First-principles data

Pt3Co8 (C2/m, no. 12) | r²SCAN+DMFT at 600 K with a fixed double counting | resistivity's change with a tenth of the assumed scattering rate: 36 % | paramagnet's electronic thermal conductivity at 600 K by DMFT: 47.5 W/(m K)